Calculated properties

[PBEsol+DMFT] Mn₂Co₅ (C2/m, no. 12): Sommerfeld coefficient = 62.048 mJ/(mol K²)